First-principles data

DFT-HSE06 predicts that β-GaSe in #194 has a volume of the unit cell (8 atoms) of 219.0 Å³.

DFT-PBEsol predicts that naquite (FeSi) has a volume of the unit cell of 85.32 Å³, a number of atoms in the cell of 8 and a volume per atom of 10.67 Å³.

DFT-HSE06 gives rock-salt AgBr in Fm-3m a unit cell volume of 199.0 Å³ and a number of atoms in the cell of 8.

MACE-MPA-0 (machine-learned potential) predicts that orthorhombic Ga$_{3}$NAs$_{2}$ in #44 has a unit cell volume (Z = 2) of 231.1 Å³.

DFT-r2SCAN predicts that Ba2SmMgN3 in P-6m2 has a unit-cell volume of 138.9 Å³ and a number of atoms in the cell of 7.

r²SCAN+U gives Sr16Sc7ZrW8O48 in P1 a unit cell volume (Z = 1) of 1044 Å³ and a volume per atom of 13.05 Å³.

MACE-MPA-0 (machine-learned potential) gives tetragonal NiRu$_{6}$Al in #123 a volume of the conventional unit cell of 109.0 Å³, a number of formula units Z of 1 and a volume per atom of 13.62 Å³.

DFT-HSE06 gives CaYSeS in P4mm a conventional cell volume (Z = 2) of 184.8 Å³.

DFT-HSE06 predicts that cubic Hf$_{3}$VC$_{4}$ in #221 has a unit-cell volume of 92.92 Å³, a number of formula units Z of 1 and a volume per atom of 11.61 Å³.

PET-MAD-S 1.6 (machine-learned potential) gives cubic Ra$_{2}$Si in #225 a unit cell volume (Z = 4) of 534.3 Å³.

DFT-PBEsol predicts that rhombohedral HgGa$_{4}$P$_{4}$Se in #160 has a cell volume (hexagonal axes, 30 atoms) of 644.2 Å³.

DFT-r2SCAN predicts that orthorhombic FrOH·H$_{2}$O in #38 has a conventional cell volume (Z = 2) of 161.4 Å³.

DFT-r2SCAN gives Zr2ZnGa3 in R-3m a cell volume (hexagonal axes) of 302.8 Å³ and a number of atoms in the cell of 18.

DFT-r2SCAN gives U3BC3 in Cmcm a unit cell volume of 398.2 Å³, a number of formula units Z of 4 and a volume per atom of 14.22 Å³.

DFT-r2SCAN predicts that monoclinic Al$_{4}$PAsSb$_{2}$ in #8 has a cell volume V of 404.9 Å³ and a number of formula units Z of 2.

rev-vdW-DF2 predicts that rhombohedral CrSnTe$_{3}$ in #148 has a unit cell volume (hexagonal axes, 30 atoms) of 883.9 Å³.